Calculated properties

| Formula | Theory | Remark | Result |
|---|---|---|---|
| film of hexagonal BaAgP(10-10) on cubic BaSnO3(100) | r2SCAN+rVV10 | - | work of separation 1.27 J/m²; shortest distance across 2.55 Å; interface dipole -0.0222 eV |
| film of rhombohedral Bi4Se3(0001) on monoclinic HfZrO4(001) [ferroelectric hafnia (100)] | r2SCAN+rVV10 | this method failed a lab check: work of separation | work of separation 0.394 J/m² |
| film of cubic Ag(111) on monoclinic MgWO4(010) | r2SCAN+rVV10 | this method failed a lab check: work of separation | work of separation 0.555 J/m² |
| film of cubic Ni(111) on tetragonal LaCuOSe(101) | r2SCAN+rVV10 | this method failed a lab check: work of separation | work of separation 1.67 J/m² |
| film of orthorhombic Pb3O4(110) on orthorhombic BaZnOS(110) | r2SCAN+rVV10 | - | work of separation 0.74 J/m²; shortest distance across 1.97 Å; interface dipole -0.11 eV |
| film of cubic ZrRu(100) on orthorhombic TiSi(210) | r2SCAN+rVV10 | - | work of separation 3.95 J/m²; shortest distance across 2.27 Å; contact potential -0.383 eV |
| film of cubic ScPtSb(110) on cubic InAs(110), fit 2 | r2SCAN+rVV10 | - | work of separation 1.31 J/m²; shortest distance across 2.57 Å; interface dipole -0.0600 eV |
| P21/c TaON(100) on R-3c IrF3(01-12) | r2SCAN+rVV10 | - | work of separation 1.96 J/m²; shortest distance across 2.01 Å; interface dipole -1.37 eV |
| film of hexagonal YCu5(10-10) on orthorhombic BiTaO4(100) | r2SCAN+rVV10 | this method failed a lab check: work of separation | work of separation 2.60 J/m² |
| film of tetragonal CoPt(001) on tetragonal PaAs2(001) | r2SCAN+rVV10 | - | work of separation 2.91 J/m²; shortest distance across 2.42 Å; contact potential 0.62 eV |
| P6/mmm LaGa2(10-11) on Fddd TiSi2(010) | r2SCAN+rVV10 | - | work of separation 2.08 J/m²; shortest distance across 2.39 Å; contact potential -0.66 eV |
| film of hexagonal Si3N4(10-10) on cubic LiBr(100) | r2SCAN+rVV10 | - | work of separation 1.20 J/m²; shortest distance across 1.88 Å; interface dipole 1.02 eV |
| Pm-3m HfRu(111) on Pnnm CrB4(101) | r2SCAN+rVV10 | - | work of separation 4.00 J/m²; shortest distance across 2.01 Å; contact potential -1.13 eV |
| film of orthorhombic TiSi(110) on cubic TbMg(100) | r2SCAN+rVV10 | - | work of separation 2.69 J/m²; shortest distance across 2.72 Å; contact potential 1.24 eV |
| Sb(0001)/N-terminated ε-TaN-structured TaN(11−21) interface | r2SCAN+rVV10 | - | work of separation 0.77 J/m²; work of adhesion (at most twice the metal's surface energy) 0.60 J/m²; contact angle 0 degrees; spacing 1.74 Å |
| film of cubic CoSi(110) on cubic Co(100), fit 3 | r2SCAN+rVV10 | - | work of separation 3.92 J/m²; shortest distance across 2.20 Å; contact potential 0.683 eV |
| film of monoclinic HfTe3(001) on orthorhombic GdScO3(001) | r2SCAN+rVV10 | this method failed a lab check: work of separation | work of separation 0.490 J/m² |
| P213 CoSi(100) on F-43m ZnSe(110) | r2SCAN+rVV10 | this method failed a lab check: work of separation | work of separation 0.97 J/m² |
| film of hexagonal Ti(10-11) on tetragonal RuO2(101) | r2SCAN+rVV10 | - | work of separation 7.11 J/m²; shortest distance across 1.84 Å; contact potential -1.49 eV |
| Sn(100) on ZrO2(110) (polar orthorhombic hafnia structure) | r2SCAN+rVV10 | this method failed a lab check: a work of adhesion's change between two substrates | work of separation 0.80 J/m²; work of adhesion (at most twice the metal's surface energy) 0.80 J/m²; contact angle 70 degrees |
| film of cubic TiTc(100) on cubic GeTe(100) | r2SCAN+rVV10 | this method failed a lab check: work of separation | work of separation 3.38 J/m² |
| film of cubic GaP(100) on tetragonal Sr2ZnN2(001) | r2SCAN+rVV10 | - | work of separation 1.56 J/m²; shortest distance across 1.91 Å; interface dipole 3.05 eV |
| Fm-3m YH2(110) on Pm-3m Cu3Au(110) | r2SCAN+rVV10 | - | work of separation 2.56 J/m²; shortest distance across 1.71 Å; contact potential -2.69 eV |
| film of cubic In2O3(110) on rhombohedral RhF3(10-14) | r2SCAN+rVV10 | - | work of separation 2.64 J/m²; shortest distance across 1.92 Å; interface dipole -2.36 eV |